Simulation summary

YScO3(110) [Pnma] with a Ca3Ti2O7(110) [Cmc2_1] overlayer; r²SCAN+rVV10 with HSE06 band edges; valence band offset of Ca3Ti2O7 with respect to YScO3: -0.31 eV; conduction band offset of Ca3Ti2O7 with respect to YScO3: -2.58 eV
orthorhombic Sr2Al2O5 (#46); DFT (r2SCAN); wavenumber of the most intense infrared band: 398 cm^-1; absolute infrared intensity of the most intense band: 990 km/mol; sum of infrared (IR) band intensities: 6265 km/mol; highest longitudinal-optic (LO) polar mode frequency: 899 cm^-1
hexagonal DyCuSn (#186), hole carriers; hybrid DFT (HSE06); thermopower S with 1e+18 carriers/cm³ at 300 K: -10 μV/K; thermopower S with 1e+19 carriers/cm³ at 300 K: -10 μV/K; thermopower S with 1e+20 carriers/cm³ at 300 K: -10 μV/K; thermopower S with 1e+21 carriers/cm³ at 300 K: 2 μV/K
VRhAl2 (P4/mmm); DFT (r2SCAN); average Bader volume of V: 14.6 Å³; average Bader volume of Rh: 23.1 Å³; average Bader volume of Al: 9.2 Å³
monoclinic AsSe2 (#12), free-standing 2D crystal, 3 layers; rVV10; conduction-band effective mass: 0.26 mₑ
verneite (Na2Ca3Al2F14); DFT (r2SCAN); per-atom electron population of the occupied Al(3p) states: 0.5; occupied Al 3p band centre relative to the VBM: -2.73 eV; per-atom electron population of the occupied F(2p) states: 5.7; occupied F 2p band centre relative to the VBM: -1.27 eV
TiPtSi (F-43m); DFT (r2SCAN); Raman shift Δν̃ of the most intense peak: 294 cm^-1; percentage contribution of the strongest mode to the total integrated Raman intensity: 81; scattering efficiency of the most intense Raman band: 7200 ×10⁻⁹ per cm per sr; summed Raman efficiency ΣS_i (all peaks): 8900 ×10⁻⁹ per cm per sr; average high-frequency dielectric constant ε∞: 16.27
CuSnF6 (P-1), (10-1) surface, ending in half a plane of F over 2 F and CuSn, from the bulk band edges; DFT (r2SCAN); E_vac − E_VBM: 8.02 eV
Pnma SrGd2O4(001) on Pnma Sr3GeO(100); r²SCAN+rVV10; work of separation (WoS): 0.755 J m⁻²; shortest interatomic distance across the interface: 2.36 Å; interface dipole potential: -0.296 eV
tetragonal CrCu3Au12 (#123); DFT (r2SCAN); unscreened plasma frequency: 6.42 eV; root-mean-square Fermi velocity: 9.12 ×10⁵ m/s; ρ·λ: 11.6 ×10⁻¹⁶ Ω m²; degree of spin polarization of the current: 10 %
Y2Ir5Ga4 (Fmmm); DFT (r2SCAN); reflectance at a wavelength of 450 nm: 52 %; reflectance at a wavelength of 550 nm: 53 %; reflectance at a wavelength of 633 nm: 55 %; reflectance at a wavelength of 650 nm: 55 %
monoclinic TlGaSe2 (#15); HSE06, corrected for spin-orbit coupling; theoretical band gap Eg: 1.96 eV [lab value: band gap = 1.95 eV (monoclinic, indirect)]
tetragonal MgBeGeSiAs4 (#82); hybrid DFT (HSE06); lowest ω_opt(Γ) (< 0 if imaginary): 95.06 cm^-1
cubic Eu2CrSnO6 (#225); r²SCAN+U; saturation magnetization: 1.52 T; Fermi-level spin polarization: 100 %
tetragonal Ag2BeSnSe4 (#121), missing Be atom; r²SCAN+rVV10 with HSE06 band edges; number of unpaired electrons per defect of charge 0: 0.00; number of unpaired electrons per defect of charge -1: 1; number of unpaired electrons per defect of charge -2: 0.00
orthorhombic V2Rh3Pd3 (#47); DFT (r2SCAN); μ_V: 1.14 μB